With r2SCAN+D4, we obtain for the (11-23) face of S₆Sc₂Ta (P-31m) an E_surf of 0.28 J m-2.
Calculations on FInO₃Te (P2₁/c) with r2SCAN+rVV10 and r2SCAN yield an electron Fröhlich coupling constant of 3.13, a polaron binding energy E_pol (electron) of 180 meV, a polaron mass for electrons of 2.4 m_0, a hole Fröhlich coupling constant of 6.07 and an average ħω_LO of 55 meV.
With r2SCAN+U+rVV10, we obtain for MnIn2SnCl6 (R-3) a basal-plane hole effective mass of 1.3 m_0 and an effective mass of holes in the c direction of 1.9 m_0.
With GAM, we obtain for InLu₂ (P6₃/mmc) a near-Fermi-level density of states (DOS, window half-width ≈ 0.2 eV) of 0.993 states/eV per atom.